## Cd6ZnHgS6Te2 (space group P1)
GGA-PBEsol results
unit cell volume (16 atoms): 420.5 Å³